At the r2SCAN with HSE06 band edges level, interstitial Zn in Zn3O(SO4)2 [P21/m] (in the growth that favours it most) (remark: further charges may be stable) shows an energy of formation for net charge +2 with the electron chemical potential at the VBM of -3.68 eV and an energy of formation for net charge 0 with the electron chemical potential at the VBM of 3.32 eV.
According to r2SCAN+rVV10, a film of CrO$_2$(100) on Bi$_2$OS$_2$(001) has a minimum distance across the interface d$_{min}$ of 3.03 angstrom and an interface dipole potential step ΔV of 1.08 eV.
According to DFT-r2SCAN, La$_6$RuPt$_3$ intermetallic [P2$_1$/c, monoclinic] has a N(E$_F$) of 0.61 per eV per atom.
At the DFT-r2SCAN level, zirconium tantalum carbide (ZrTa$_2$C$_3$) [Immm, orthorhombic] shows an orbital-resolved DOS at E$_F$ for Zr 4d (eV⁻¹ per Zr atom) of 0.31, an orbital-resolved DOS at E$_F$ for Ta 5d (eV⁻¹ per Ta atom) of 0.41 and an orbital-resolved DOS at E$_F$ for C 2p (eV⁻¹ per C atom) of 0.15.
At the DFT-PBEsol level, barium silver iridium fluoride (BaAg$_2$IrF$_8$) [P2/m, monoclinic] (biaxial ε$_∥$ = +3%, (100) plane) shows a DOS within ~0.4 eV of E$_F$ of 0.438 states/eV per atom, a spin polarization near E$_F$ of -47.11 %, a maximum site-projected spin moment of 0.442 Bohr magnetons, an E$_{strained}$ − E$_{unstrained}$ of 6.700 meV per atom and an average of the two in-plane principal stresses (tension taken as positive) of 2.349 GPa.
At the DFT-r2SCAN level, KOsOF$_4$ [C2/m, monoclinic] shows a nearest-neighbour bond length d(Os–O) of 1.86 angstrom, a nearest-neighbour bond length d(Os–F) of 1.92 angstrom and a nearest-neighbour bond length d(K–F) of 2.73 angstrom.
According to DFT-r2SCAN, the (10-10) surface of Ca3PtGa3Sn2 [P-62m] (12.5 Å film) has a DOS within ~0.2 eV of E$_F$ of 0.466 states/eV per atom.
According to DFT-r2SCAN, a neutral missing Zn atom in tetragonal zinc orthotitanate (under Zn-rich growth conditions, 4a site at x = 0, y = 0.24, z = 0) has a formation energy of 5.3 eV.
According to DFT-HSE06, NiNbON [P4/nmm, tetragonal] has a calculated VBM–CBM gap of 0.0 eV.
At the r2SCAN+rVV10 level, thallium neptunium sulfide (Tl$_4$NpS$_4$) [C2/m, monoclinic] shows an energy above the convex hull of 0.0 meV per atom, an energy of cohesion of 3.92 eV atom⁻¹, a crystal density of 7.89 g cm⁻³ and a formation energy E$_f$ calculated with spin–orbit coupling (SOC) of -0.899 eV atom⁻¹.
According to r2SCAN+U, barium lutetium cobalt oxide (BaLuCo$_4$O$_7$) [Pna2$_1$, orthorhombic] has an elastic stiffness C44 of 36.4 GPa, an elastic stiffness C55 of 41.4 GPa and an elastic stiffness C66 of 46.2 GPa.
At the DFT-r2SCAN level, nickel boride (NiB$_3$) [P$\bar{1}$, triclinic] shows a crystal density of 4.89 g cm⁻³, a decomposition energy (negative if stable) of 92 meV per atom, an energy of cohesion of 5.84 eV atom⁻¹ and a D(E$_F$) of 0.24 per eV per atom.
At the r2SCAN+U level, barium copper ruthenium oxide (Ba$_3$CuRu$_2$O$_9$) [C2/m, monoclinic] shows a volume of 13 Å3/atom.
According to DFT-r2SCAN, Mg$_6$ZnAl$_2$ intermetallic [P$\bar{6}$2m, hexagonal] has a real part of the relative permittivity at 633 nm of -33 and an ε$_2$ at 633 nm of 25.
According to DFT (LDA), W$_2$AlNi intermetallic [Pmm2, orthorhombic] has a DOS within ~0.2 eV of E$_F$ of 0.901 states/eV per atom and a Fermi-surface average of v$_F$ of 2.677 10⁵ m/s.
At the HSE06 with spin–orbit coupling level, negative charge carriers (e⁻) in ordered Mg$_{0.5}$Hg$_{0.5}$Se [Cm, monoclinic] shows an absolute Seebeck coefficient S(T = 300 K) at doping level N = 1e+18 cm⁻³ of -245 μV K⁻¹, an absolute Seebeck coefficient S(T = 300 K) at doping level N = 1e+19 cm⁻³ of -89 μV K⁻¹ and an absolute Seebeck coefficient S(T = 300 K) at doping level N = 1e+20 cm⁻³ of -24 μV K⁻¹.